According to DFT-r2SCAN, CaAgAs [P63/mmc] has a unit cell volume of 134.4 Å³, a number of formula units Z of 2 and a volume per atom of 22.40 Å³.
According to PET-MAD-S 1.6 (machine-learned potential), monoclinic SnPbSi [Pm] has a unit cell volume (Z = 4) of 378.8 Å³ and a volume per atom of 31.57 Å³.
At the SevenNet-0 (machine-learned potential) level, tetragonal ZrGeO4 (zirconium germanate) [P4/nbm] shows a unit cell volume (Z = 2) of 128.8 Å³.
According to rev-vdW-DF2, monoclinic PS2 [C2] (remark: doubtful: it relaxed to a cell whose proportions differ from the given one's by over 8%) has a unit cell volume (Z = 8) of 531.9 Å³.
At the HSE12 level, TiSe [P-6m2] shows a unit cell volume of 32.98 Å³ and a number of formula units Z of 1.
At the DFT-r2SCAN level, hexagonal Li2RhCu [P-6m2] shows a unit cell volume (4 atoms) of 51.64 Å³.
At the PET-MAD-S 1.6 (machine-learned potential) level, rhombohedral Cu2Zn3 [R-3m] shows a unit cell volume (hexagonal axes, 15 atoms) of 190.6 Å³ and a volume per atom of 12.71 Å³.
At the r²SCAN0 level, Mg2Zn2S3Te [P3m1] shows a unit cell volume of 186.2 Å³, a number of formula units Z of 1 and a volume per atom of 23.27 Å³.
According to DFT-PBEsol, tetragonal Cu2ZnCl4 [P-42m] has a unit cell volume (7 atoms) of 145.6 Å³ and a volume per atom of 20.80 Å³.
At the DFT-r2SCAN level, Sr2MgSe3 [P-3m1] shows a unit cell volume of 163.0 Å³ and a number of formula units Z of 1.
At the BEEF-vdW level, orthorhombic Ti2TaPd3Ge3 [Amm2] shows a unit cell volume (Z = 2) of 289.0 Å³ and a volume per atom of 16.06 Å³.
At the DFT-r2SCAN level, orthorhombic La2Ti2O7 (lanthanum dititanate) [Cmc21] shows a unit cell volume of 558.4 Å³, a number of formula units Z of 4 and a volume per atom of 12.69 Å³.